Computed values

| compound | symmetry | method | largest component of the Pockels tensor [pm/V] | maximum electro-optic figure of merit n³r [pm/V] | highest n³r normalized by the relative permittivity in the field direction [pm/V] |
|---|---|---|---|---|---|
| RbCu$_{2}$VS$_{4}$ | Ama2, No. 40 | r2SCAN | 1.72 | 23.5 | 2.91 |